Calculated properties

1. Sn2P5O15 (Pc): r2SCAN bulk modulus B 41 GPa